First-principles data

PBEsol run on monoclinic Zn2HgS2Te [Cm] finished: conventional cell volume = 285.9 Å³, number of formula units Z = 2
r2SCAN+rVV10 run on rhombohedral BaC2O2N2 [R-3c] finished: conventional cell volume (hexagonal axes, 126 atoms) = 1731 Å³, volume per atom = 13.74 Å³
r2SCAN run on orthorhombic InVO4 finished: conventional cell volume = 325.4 Å³, number of formula units Z = 4
r2SCAN run on Ge19P4Br4 clathrate finished: conventional cell volume (Z = 2) = 1143 Å³, volume per atom = 21.17 Å³
MACE-MPA-0 (machine-learned potential) run on cubic CaSiO3 perovskite finished: conventional cell volume = 46.76 Å³, number of formula units Z = 1, volume per atom = 9.351 Å³
optB88-vdW run on orthorhombic CaMn2O4 [Pbcm] finished: conventional cell volume = 306.3 Å³, number of atoms in the cell = 28
r2SCAN+rVV10 run on SrCr(BO3)2 [R-3] finished: conventional cell volume (hexagonal axes) = 325.2 Å³, number of atoms in the cell = 30
r2SCAN run on tetragonal FeReO5 [P4/n] finished: conventional cell volume (14 atoms) = 181.2 Å³
r2SCAN run on hexagonal LaMgAl4 [P6/mmm] finished: conventional cell volume (Z = 1) = 127.7 Å³
PBE0 run on cubic PdGa [P2_13] finished: conventional cell volume (Z = 4) = 118.4 Å³
PBE run on tetragonal KLaTi2O6 [I-42m] finished: conventional cell volume = 243.3 Å³, number of formula units Z = 2, volume per atom = 12.17 Å³
r2SCAN run on tetragonal Fe4Pt5Ni [P4/mmm] finished: conventional cell volume (Z = 1) = 137.5 Å³